DFT results

Task: estimate the r²SCAN+SOC result for monoclinic BiRuTe (P21/c) (remark: The undoped crystal's own electrons and holes change the coefficient by 10 μV/K or more up to 10¹⁹ per cm³ at 600 K and up to 10²⁰ at 900 K, and the second set's often at heavier doping and lower temperature too. Those values, of which some even have their sign reversed, hang on the gap, and on giving electrons and holes the same relaxation time. r2SCAN usually makes a gap too narrow. HSE06 gives these bands a gap of 0.76 eV).
Answer: S_undoped(300 K) with DOS scattering -7 μV/K, S_undoped(600 K) with DOS scattering -72 μV/K and S_undoped(900 K) with DOS scattering -75 μV/K